Calculated properties

Within BLYP, HoRh (Pm-3m) (remark: 4f moments left out) is found to have a Rh spin magnetic moment m_s of 0.00 μ_B.